Calculated properties

Ba4Pt2In3 (space group C2/m) by r2SCAN meta-GGA -> bulk resistivity times mean free path along the axis where the product is largest 56.1 ×10⁻¹⁶ Ω m²